First-principles data

According to DFT-LDA, antifluorite K2O (space group Fm-3m) has a unit-cell volume of 236.6 Å³ and a number of formula units Z of 4.
At the DFT (PBEsol) level, GaB2P2Sb (space group #156) shows a volume of the unit cell of 98.79 Å³ and a number of formula units Z of 1.
At the PET-OMAD-S (machine-learned potential) level, ScGaN2 (space group #1) shows a volume of the conventional unit cell of 153.1 Å³, a number of formula units Z of 3 and a volume per atom of 12.75 Å³.
At the r²SCAN+SOC level, Ag5Au2 (space group I4/mmm) shows a volume of the conventional unit cell of 241.8 Å³ and a number of atoms in the cell of 14.
According to DFT (PBEsol), HfPtSi (space group #62) has a volume of the conventional unit cell of 189.3 Å³ and a number of atoms in the cell of 12.
At the TM level, TiCu2Ga (space group #216) shows a unit cell volume of 211.2 Å³ and a number of atoms in the cell of 16.
At the HSE06 hybrid DFT level, MgRh2 (space group #227) shows a unit cell volume (Z = 8) of 375.6 Å³.
At the r²SCAN+SOC level, Sc2Ag2AlIn (space group #6) shows a cell volume of 119.0 Å³, a number of formula units Z of 1 and a volume per atom of 19.83 Å³.
At the r2SCAN meta-GGA level, Ni15CuGe4 (space group #123) shows a volume of the conventional unit cell (Z = 1) of 219.6 Å³ and a volume per atom of 10.98 Å³.
According to r²SCAN+U, Al2VO5 (space group #63) has a unit-cell volume (32 atoms) of 321.3 Å³.
According to r2SCAN meta-GGA, CaYIn (space group #194) has a cell volume (Z = 2) of 175.0 Å³.
At the TM level, Ta2TiSiC4 (space group #156) shows a unit cell volume (8 atoms) of 102.1 Å³.
According to r2SCAN meta-GGA, Nb11O14(AsO4)9 (space group #81) has a unit cell volume of 890.4 Å³, a number of atoms in the cell of 70 and a volume per atom of 12.72 Å³.
At the DFT (PBE) level, ordered ZnS0.5Se0.5 (space group #156) shows a volume of the unit cell (8 atoms) of 174.7 Å³.
At the r2SCAN meta-GGA level, Sr2CrN3 (space group #2) shows a cell volume V (12 atoms) of 186.6 Å³ and a volume per atom of 15.55 Å³.
At the r2SCAN meta-GGA level, In2Al3As3P2 (space group R3m) shows a conventional cell volume (hexagonal axes, 30 atoms) of 719.6 Å³.
According to r2SCAN meta-GGA, Sr3PbO4 (space group #38) has a volume of the conventional unit cell (16 atoms) of 278.5 Å³ and a volume per atom of 17.41 Å³.
At the MACE-MPA-0 (machine-learned potential) level, FeIrSi2 (space group #123) (remark: doubtful: it relaxed to a cell whose proportions differ from the given one's by over 8%) shows a cell volume of 47.97 Å³ and a number of formula units Z of 1.
At the r2SCAN meta-GGA level, WNi2RhPt (space group P21/m) shows a conventional cell volume of 131.2 Å³, a number of formula units Z of 2 and a volume per atom of 13.12 Å³.
According to MS-B86bl, Ag3Al (space group #25) has a cell volume V (4 atoms) of 66.45 Å³.
According to PET-OMat-S (machine-learned potential), KNa2BP2 (space group I4/mmm) has a unit-cell volume (Z = 2) of 315.5 Å³ and a volume per atom of 26.29 Å³.
According to PET-OMat-S (machine-learned potential), AuInSe2 (space group R-3m) has a unit cell volume (hexagonal axes, 12 atoms) of 348.7 Å³ and a volume per atom of 29.06 Å³.
According to MS-B86bl, InAl3Sb3As (space group #156) has a cell volume (8 atoms) of 236.7 Å³.
According to r2SCAN meta-GGA, NdSBr (space group #14) has a conventional cell volume (12 atoms) of 343.3 Å³.